Calculated properties

crystal & space group & functional & result \\
\hline
Ca$_3$W$_2$As$_6$ & I4/mmm & r²SCAN & volume of the conventional unit cell 542.9 Å³; number of atoms in the cell 22; volume per atom 24.68 Å³ \\
Sc$_2$HfSe$_3$S & Amm2 & r2SCAN+rVV10 & unit cell volume 302.0 Å³; number of atoms in the cell 14 \\
MoFe$_2$ & Fd-3m & r²SCAN & cell volume V (24 atoms) 311.8 Å³; volume per atom 12.99 Å³ \\
MgBeSi$_2$N$_4$ & Pc & HSE & unit cell volume (16 atoms) 150.7 Å³ \\
CuBiOTe & P4/nmm & GGA-PBEsol & volume of the conventional unit cell (Z = 2) 152.3 Å³ \\
KSr2AsCl2 & P-6m2 & revPBE & cell volume 205.1 Å³; number of atoms in the cell 6 \\
InRhCo$_2$C & P4/mmm & SevenNet-0 (machine-learned potential) & volume of the unit cell (5 atoms) 60.98 Å³ \\
rocksalt zirconium mononitride & - & GGA-PBEsol & unit cell volume (8 atoms) 94.34 Å³ \\
osmium diselenide & Pa-3 & PET-OMat-S (machine-learned potential) & unit cell volume (12 atoms) 217.9 Å³ \\
GaAl$_7$As$_8$ & Pmm2 & SevenNet-l3i5 (machine-learned potential) & unit cell volume 378.3 Å³; number of formula units Z 1 \\
ScZn2Al3 & P6/mmm & HSE & cell volume (6 atoms) 105.2 Å³; volume per atom 17.53 Å³ \\
WMoP2Br2 & P-6m2 & vdW-DF-cx & volume of the conventional unit cell 110.2 Å³; number of atoms in the cell 6; volume per atom 18.37 Å³ \\
elemental antimony & I4/mmm & MACE-MPA-0 (machine-learned potential) & volume of the unit cell (2 atoms) 54.17 Å³ \\
SrZrO$_2$ & R3m & GGA-PBEsol & cell volume (hexagonal axes) 224.4 Å³; number of atoms in the cell 12 \\
Li$_2$NiCoO$_4$ & P-1 & r²SCAN & conventional cell volume 128.8 Å³; number of atoms in the cell 16; volume per atom 8.050 Å³ \\
Hf$_2$Nb$_3$AlN$_6$ & Amm2 & GGA-PBEsol & unit-cell volume 253.1 Å³; number of formula units Z 2; volume per atom 10.55 Å³ \\